Computed values

Q: What does DD-RSH-CAM with spin-orbit coupling give for CsAcSiS4 [P212121]?
A: The calculated excess of the smallest direct bandgap over the fundamental bandgap at the DD-RSH-CAM level is 0.01 eV.

Q: What does DD-RSH-CAM give for w-aluminum nitride?
A: The calculated excess of the smallest direct bandgap over the fundamental bandgap at the DD-RSH-CAM level is 0.00 eV.

Q: What does DD-RSH-CAM give for cubic K4Ca(CN2)3 [Im-3m, cubic]?
A: The calculated excess of the smallest direct bandgap over the fundamental bandgap at the DD-RSH-CAM level is 0.42 eV.

Q: What does DD-RSH-CAM give for hexagonal K3BeH5 [P63mc, hexagonal]?
A: The calculated excess of the smallest direct bandgap over the fundamental bandgap at the DD-RSH-CAM level is 0.00 eV.

Q: What does DD-RSH-CAM with spin-orbit coupling give for Cs3BiBr6 [P42/m]?
A: The calculated excess of the smallest direct bandgap over the fundamental bandgap at the DD-RSH-CAM level is 0.10 eV.

Task: estimate the DD-RSH-CAM with spin-orbit coupling result for CaGa2Se4 [Cccm].
Answer: calculated excess of the smallest direct bandgap over the fundamental bandgap at the DD-RSH-CAM level 0.20 eV

Q: What does DD-RSH-CAM with spin-orbit coupling give for 3R-gallium selenide?
A: The calculated excess of the smallest direct bandgap over the fundamental bandgap at the DD-RSH-CAM level is 0.09 eV.

Q: What does DD-RSH-CAM with spin-orbit coupling give for hexagonal BiTeF [P63mc, hexagonal]?
A: The calculated excess of the smallest direct bandgap over the fundamental bandgap at the DD-RSH-CAM level is 0.28 eV.

Task: estimate the DD-RSH-CAM result for tetragonal CaB2S4 [I-4, tetragonal].
Answer: calculated excess of the smallest direct bandgap over the fundamental bandgap at the DD-RSH-CAM level 0.21 eV

Q: What does DD-RSH-CAM with spin-orbit coupling give for tetragonal CsTl4I5 [P4/mmm, tetragonal]?
A: The calculated excess of the smallest direct bandgap over the fundamental bandgap at the DD-RSH-CAM level is 0.41 eV.

Q: What does DD-RSH-CAM with spin-orbit coupling give for rhombohedral MgIn2Se2S2 [R-3m, rhombohedral]?
A: The calculated excess of the smallest direct bandgap over the fundamental bandgap at the DD-RSH-CAM level is 0.00 eV.

Task: estimate the DD-RSH-CAM with spin-orbit coupling result for trigonal K3Au(N3)2 [P-3m1, trigonal].
Answer: calculated excess of the smallest direct bandgap over the fundamental bandgap at the DD-RSH-CAM level 0.27 eV

Task: estimate the DD-RSH-CAM with spin-orbit coupling result for orthorhombic Na5PS4Br2 [Amm2, orthorhombic].
Answer: calculated excess of the smallest direct bandgap over the fundamental bandgap at the DD-RSH-CAM level 0.04 eV

Task: estimate the DD-RSH-CAM with spin-orbit coupling result for anti-CdCl2-type cesium oxide.
Answer: calculated excess of the smallest direct bandgap over the fundamental bandgap at the DD-RSH-CAM level 0.68 eV

Q: What does DD-RSH-CAM with spin-orbit coupling give for orthorhombic NaZr2N3 [Immm, orthorhombic]?
A: The calculated excess of the smallest direct bandgap over the fundamental bandgap at the DD-RSH-CAM level is 0.22 eV.

Task: estimate the DD-RSH-CAM with spin-orbit coupling result for tetragonal YbClF [P4/nmm, tetragonal].
Answer: calculated excess of the smallest direct bandgap over the fundamental bandgap at the DD-RSH-CAM level 0.00 eV

Q: What does DD-RSH-CAM with spin-orbit coupling give for chalcopyrite zinc silicon phosphide?
A: The calculated excess of the smallest direct bandgap over the fundamental bandgap at the DD-RSH-CAM level is 0.00 eV.

Task: estimate the DD-RSH-CAM with spin-orbit coupling result for orthorhombic Li2CdSiS4 [Pmn21, orthorhombic].
Answer: calculated excess of the smallest direct bandgap over the fundamental bandgap at the DD-RSH-CAM level 0.03 eV

Q: What does DD-RSH-CAM with spin-orbit coupling give for rhombohedral TlIn(BO3)2 [R-3, rhombohedral]?
A: The calculated excess of the smallest direct bandgap over the fundamental bandgap at the DD-RSH-CAM level is 0.54 eV.

Task: estimate the DD-RSH-CAM with spin-orbit coupling result for orthorhombic ZnIBr3 [Fddd, orthorhombic].
Answer: calculated excess of the smallest direct bandgap over the fundamental bandgap at the DD-RSH-CAM level 0.00 eV